1. 4H-I2Pb: r2SCAN+rVV10 hole mass (in the ab plane) 1.3 m_e, hole mass (along c) 0.80 m_e
2. O4PbU (space group No. 15): DFT (r2SCAN) hole mass (at 4° from the normal to the bc plane) 1.2 m_e, hole mass (along b) 1.4 m_e, hole mass (at 4° from c) 4.7 m_e
3. PbSnF6 (space group R-3): DFT (r2SCAN) hole mass (in the ab plane) 3.4 m_e, hole mass (along c) 1.8 m_e
4. ordered Sr2PI0.5Br0.5 (space group No. 166): r2SCAN+rVV10 hole mass (in the ab plane) 2.7 m_e, hole mass (along c) 4.9 m_e